Simulation summary

According to GGA-PBEsol, Ti4AuInC2 (P-6m2) has an elastic constant C44 of 65.08 GPa, a Poisson's ratio (Hill average) of 0.283, a longitudinal speed of sound in a polycrystal of 5.783 km/s, a transverse speed of sound in a polycrystal of 3.182 km/s and an elastic Debye temperature of 437.3 K.

According to SevenNet-0 (machine-learned potential), ordered TaW0.5Mo0.5P2 (P-6m2) has an elastic constant C44 of 93.81 GPa, a Poisson's ratio (Hill average) of 0.364, a longitudinal speed of sound in a polycrystal of 5.215 km/s, a transverse speed of sound in a polycrystal of 2.409 km/s and an elastic Debye temperature of 326.5 K.